When ZrScN [#187] (under biaxial strain of -0.75% in the (11$\bar{2}$0) plane) is calculated with PET-MAD-S 1.6 (machine-learned potential), the lowest optical phonon frequency at Γ (imaginary shown as negative) is 70.21 cm^-1. When SrPu(BO3)2 [R-3] is calculated with r2SCAN+U, the mean Bader atomic volume of strontium is 17.2 Å³, the mean Bader atomic volume of plutonium is 16.2 Å³, the mean Bader atomic volume of boron is 1.7 Å³ and the mean Bader atomic volume of oxygen is 16.0 Å³. We ran r2SCAN with HSE06 band edges on Be substituting for Al (Be$_\text{Al}$) in magnesium aluminate [#63] (growth conditions giving the lowest defect formation energy) (remark: further charges may be stable) and found that its formation energy ΔE$_{f}$ with the Fermi level at the center of the bandgap is 1.11 eV. We ran DFT (LDA) on PbSnGe$_{2}$Te$_{6}$ [#149] and found that its lowest optical phonon frequency at Γ (imaginary shown as negative) is 11.87 cm^-1. We ran DFT-r2SCAN on Ga$_{2}$AgY [#63] and found that its Y 4d orbital occupancy per atom is 2.1, its barycentre of the filled part of the Y 4d band referenced to the Fermi energy is -2.47 eV, its Ag 4d orbital occupancy per atom is 9.7, its barycentre of the filled part of the Ag 4d band referenced to the Fermi energy is -5.58 eV, its Ga 4s orbital occupancy per atom is 1.1 and its barycentre of the filled part of the Ga 4s band referenced to the Fermi energy is -6.86 eV. We ran r2SCAN+SOC on ZrWSi$_{2}$ [#11] (at the lattice parameters of WTiSi$_{2}$) and found that its density of states within about 0.2 eV of the Fermi energy is 0.346 states/eV per atom. When CaRbSb [#129] (at 300 kelvin) is calculated with r2SCAN+rVV10, the median heat-carrier MFP is 17 nm, the median v$_{g}$ (heat carriers) is 1.7 km/s and the median τ of heat-carrying phonons is 9.3 ps. When SnP2O7 [P21/c] (at 300 K) is calculated with DFT-r2SCAN, the phonon thermal conductivity is 2.4 W m⁻¹ K⁻¹, the κ$_{L}$ (isotopically pure) is 2.4 W m⁻¹ K⁻¹, the lattice contribution to the thermal conductivity with 100 nm grains is 2.0 W m⁻¹ K⁻¹, the lattice thermal diffusivity α$_{L}$ is 1.2 mm²/s, the constant-volume volumetric heat capacity ρc_v is 1.91 MJ/(m³ K) and the heat-capacity-weighted anharmonic phonon linewidth as a percentage of frequency is 2.6. When CoSrB [#129] is calculated with r2SCAN+rVV10, the shear modulus is 31.4 GPa, the Young's modulus is 79.8 GPa, the Poisson's coefficient ν is 0.27, the volumetric mass density is 4.55 g/cc, the B is 53.3 GPa and the universal anisotropy index A^U is 7.5. We ran DFT-r2SCAN on IrBaAs$_{2}$ [#63] and found that its mean Bader atomic volume of barium is 25.0 Å³, its mean Bader atomic volume of iridium is 21.6 Å³ and its mean Bader atomic volume of arsenic is 22.6 Å³. When orthorhombic gadolinium manganite is calculated with r2SCAN+U, the lattice vibrational free energy at 50 K is 60 meV/atom, the lattice vibrational free energy at 100 K is 59 meV/atom, the lattice vibrational free energy at 200 K is 49 meV/atom, the lattice vibrational free energy at 298 K is 32 meV/atom, the lattice vibrational free energy at 600 K is -58 meV/atom and the lattice vibrational free energy at 1000 K is -234 meV/atom. We ran DFT-r2SCAN on Al$_{5}$Pd$_{3}$Sr [#63] and found that its width of the hyperbolic region is 0.00 eV and its mean imaginary dielectric constant ε₂ due to interband transitions at wavelengths of 800 to 2500 nm is 40. We ran DFT-r2SCAN on CaAg2MgCl6 [R3] and found that its ab-plane hole mass is 5.2 m0 and its hole mass parallel to the c-axis is 3.6 m0. We ran GFN1-xTB (tight binding) on Ga$_{4}$NAs$_{2}$P [#156] and found that its average volume per atom is 20.9 Å3/atom. We ran r2SCAN+rVV10 shifted to the HSE06 gap on BiK$_{4}$H [#63] and found that its RI at 589 nm (along a) is 2.74, its refractive index at 589 nm for light polarized along b is 2.90 and its n$_{c}$(589 nm) is 2.89. We ran DFT-r2SCAN on YGa/c-BN(001) and found that its interfacial energy γ is 2.51 J m⁻². We ran DFT-PBEsol on NbKTe$_{2}$ [#187] and found that its electron effective mass is 0.65 m0. When electron carriers in FeMg$_{2}$Na$_{2}$H$_{8}$ [#55] is calculated with r2SCAN + spin-orbit coupling, the thermopower S with 1e+18 carriers/cm³ at 300 K is -596 uV/K, the thermopower S with 1e+19 carriers/cm³ at 300 K is -398 uV/K, the thermopower S with 1e+20 carriers/cm³ at 300 K is -204 uV/K and the thermopower S with 1e+21 carriers/cm³ at 300 K is -57 uV/K. We ran DFT-r2SCAN on GaZr$_{6}$C$_{4}$ [#63] and found that its B is 173 GPa. When zinc tungstate [#13] is calculated with r2SCAN's bands fitted to HSE06's (with spin-orbit coupling), the electronic band gap used (HSE06 hybrid functional, spin-orbit effects included) is 4.39 eV. When O on P's site in MgBeSn2P4 [I-4] is calculated with r2SCAN with HSE06 band edges, the emission linewidth at 300 K for electron capture by the 0 charge state is 0.39 eV. When Ti4Nb4Rh [I4/mmm] is calculated with DFT-r2SCAN, the optical reflectivity R at 450 nm is 55 %, the optical reflectivity R at 550 nm is 59 %, the optical reflectivity R at 633 nm is 64 % and the optical reflectivity R at 650 nm is 64 %. We ran DFT-r2SCAN on Ta$_{2}$Pr$_{2}$O$_{7}$Cl$_{2}$ [#12] (at 600 kelvin) and found that its lattice thermal conductivity along the a axis within a single 100 nm grain is 1.9 W m⁻¹ K⁻¹, its lattice contribution to the thermal conductivity along b within one grain of size 100 nm is 4.9 W m⁻¹ K⁻¹ and its phonon thermal conductivity in the c direction inside one 100 nm grain is 1.9 W m⁻¹ K⁻¹. When the cubic Nb$_{3}$Ge(110)/cubic CdTe(110) interface is calculated with r2SCAN+rVV10, the shortest interatomic distance across the interface is 2.75 angstrom and the interface dipole (ID) is -0.60 eV. When WCs$_{2}$Br$_{2}$Cl$_{4}$ [#139] is calculated with r2SCAN+U+rVV10, the ab-plane hole mass is 4.7 m0 and the hole mass parallel to the c-axis is 18 m0. When NiCu$_{2}$Ba$_{2}$F$_{12}$ [#2] is calculated with r2SCAN+U shifted to the HSE06 gap, the theoretical energy difference ΔE (absorption onset minus band gap) is 0.10 eV, the absorption threshold for vertical transitions at α = 10 μm⁻¹ is 1.62 eV and the ideal solar conversion efficiency of a 0.5 micron thick PV cell without phonon-assisted absorption is 28.5 %. When electrons in 3R-CaGe2 [R-3m] is calculated with r2SCAN + spin-orbit coupling (remark: The undoped crystal's own electrons and holes change the coefficient by 10 μV/K or more up to 10²¹ per cm³ at 300 K, up to 10²¹ at 600 K and up to 10²¹ at 900 K, and the second set's often at heavier doping and lower temperature too. Those values hang on the overlap, and on giving electrons and holes the same relaxation time. r2SCAN can close a real gap), the thermopower S with 1e+18 carriers/cm³ at 600 K is -41 uV/K, the thermopower S with 1e+19 carriers/cm³ at 600 K is -41 uV/K, the thermopower S with 1e+20 carriers/cm³ at 600 K is -43 uV/K and the thermopower S with 1e+21 carriers/cm³ at 600 K is -47 uV/K. When InZnNbMg [#47] is calculated with DFT-r2SCAN, the optical reflectivity R at 450 nm is 44 %, the optical reflectivity R at 550 nm is 47 %, the optical reflectivity R at 633 nm is 49 % and the optical reflectivity R at 650 nm is 48 %. When neptunium-237 Mössbauer spectra of RuNpBa$_{2}$O$_{6}$ [#225] is calculated with DFT-r2SCAN, the isomer shift at Np nuclei (NpAl$_{2}$ standard) is -18 mm/s and the nuclear quadrupole coupling constant of neptunium is 0.00 mm/s. We ran r2SCAN shifted to the HSE06 gap on calcium tetraborate [#31] and found that its absorption threshold for vertical transitions at α = 1 μm⁻¹ is 8.95 eV, its theoretical energy difference ΔE (absorption onset minus band gap) is 0.37 eV, its absorption threshold for vertical transitions at α = 10 μm⁻¹ is 9.05 eV, its direct optical absorption coefficient α at λ = 589 nm is 0.00 per μm and its ideal solar conversion efficiency of a 0.5 micron thick PV cell without phonon-assisted absorption is 0.0 %. When ZnPd$_{5}$Si [#123] is calculated with DFT-r2SCAN, the Pd 4d orbital occupancy per atom is 9.4, the barycentre of the filled part of the Pd 4d band referenced to the Fermi energy is -2.80 eV, the Zn 3d orbital occupancy per atom is 10, the barycentre of the filled part of the Zn 3d band referenced to the Fermi energy is -6.91 eV, the Si 3p orbital occupancy per atom is 2.6 and the barycentre of the filled part of the Si 3p band referenced to the Fermi energy is -4.28 eV. When CuSr$_{2}$F$_{7}$ [#15] is calculated with DFT-r2SCAN, the energy above the hull (EAH) is 77 meV/atom, the cohesive energy of the solid is 4.50 eV/atom and the volumetric mass density is 4.08 g/cc.